DFT results

r²SCAN predicts that monoclinic Sn4Mg7Ba3 in C2/m has an energy above hull (E_hull) of 46 meV per atom, a cohesive energy of 2.68 eV per atom, a density of states at the Fermi energy of 0.33 per eV per atom, a bare Sommerfeld coefficient of 10.8 mJ/(mol K²), a ρ of 4.27 g/cm3 and a spin-orbit-corrected formation energy per atom of -0.462 eV per atom.
r²SCAN predicts that V2Pd6Zn in Fmmm has an energy above hull (E_hull) of 99 meV per atom, a cohesive energy of 4.21 eV per atom, a density of states at the Fermi energy of 0.70 per eV per atom, a bare Sommerfeld coefficient of 14.94 mJ/(mol K²) and a ρ of 10.17 g/cm3.
r²SCAN gives orthorhombic Co5HfP2 in Immm an energy above hull (E_hull) of 128 meV per atom, a cohesive energy of 5.10 eV per atom, a density of states at the Fermi energy of 0.50 per eV per atom, a bare Sommerfeld coefficient of 9.52 mJ/(mol K²), a ρ of 9.55 g/cm3 and a spin-orbit-corrected formation energy per atom of -0.500 eV per atom.
r²SCAN gives monoclinic Pd3ZnAg4O8 in C2/m an energy above hull (E_hull) of 11 meV per atom, a cohesive energy of 3.54 eV per atom, a density of states at the Fermi energy of 0.27 per eV per atom, a bare Sommerfeld coefficient of 10.2 mJ/(mol K²) and a ρ of 7.50 g/cm3.
r²SCAN predicts that tetragonal Mo2V5Ti in I4/mmm has an energy above hull (E_hull) of 45 meV per atom, a cohesive energy of 4.95 eV per atom, a density of states at the Fermi energy of 1.13 per eV per atom, a bare Sommerfeld coefficient of 21.36 mJ/(mol K²) and a ρ of 7.19 g/cm3.
r²SCAN predicts that tetragonal Sn4CuPd3La2 in P-4m2 has an energy above hull (E_hull) of 4 meV per atom, a cohesive energy of 4.48 eV per atom, a density of states at the Fermi energy of 0.44 per eV per atom, a bare Sommerfeld coefficient of 10.4 mJ/(mol K²), a ρ of 8.39 g/cm3 and a spin-orbit-corrected formation energy per atom of -0.772 eV per atom.
r2SCAN+rVV10 gives trigonal SiBiP in P3m1 an energy above hull (E_hull) of 46 meV per atom, a cohesive energy of 3.71 eV per atom, a density of states at the Fermi energy of 0.15 per eV per atom, a bare Sommerfeld coefficient of 1.05 mJ/(mol K²), a ρ of 5.99 g/cm3 and a spin-orbit-corrected formation energy per atom of -0.057 eV per atom.
r²SCAN gives rhombohedral Zn6CuY in R-3m an energy above hull (E_hull) of 115 meV per atom, a cohesive energy of 2.31 eV per atom, a density of states at the Fermi energy of 0.29 per eV per atom, a bare Sommerfeld coefficient of 5.52 mJ/(mol K²) and a ρ of 7.07 g/cm3.
r²SCAN predicts that tetragonal In4ScBa3 in P4/mmm has an energy above hull (E_hull) of 84 meV per atom, a cohesive energy of 2.96 eV per atom, a density of states at the Fermi energy of 0.68 per eV per atom, a bare Sommerfeld coefficient of 12.88 mJ/(mol K²) and a ρ of 5.69 g/cm3.
r²SCAN gives orthorhombic MnLa2C4 in Ibam an energy above hull (E_hull) of 66 meV per atom, a cohesive energy of 6.19 eV per atom, a density of states at the Fermi energy of 0.39 per eV per atom, a bare Sommerfeld coefficient of 6.44 mJ/(mol K²) and a ρ of 5.73 g/cm3.
r²SCAN predicts that cubic IrCr4W in F-43m has an energy above hull (E_hull) of 259 meV per atom, a cohesive energy of 4.68 eV per atom, a density of states at the Fermi energy of 0.95 per eV per atom, a bare Sommerfeld coefficient of 13.44 mJ/(mol K²), a ρ of 12.93 g/cm3 and a spin-orbit-corrected formation energy per atom of 0.157 eV per atom.
r²SCAN predicts that orthorhombic Pd5SrAs2 in Immm has an energy above hull (E_hull) of 13 meV per atom, a cohesive energy of 4.13 eV per atom, a density of states at the Fermi energy of 0.67 per eV per atom, a bare Sommerfeld coefficient of 12.64 mJ/(mol K²) and a ρ of 8.81 g/cm3.